Within r²SCAN, A15 Nb3Ge (space group Pm-3n) is found to have a states at the Fermi level of 1.34 per eV per atom. Within r²SCAN, orthorhombic Mg2RhY (space group Cmcm) is found to have a states at the Fermi level of 0.57 per eV per atom.